* triclinic AgMgF₅ (P1̄): r2SCAN mass loss as F₂ in the first decomposition step 2.9 %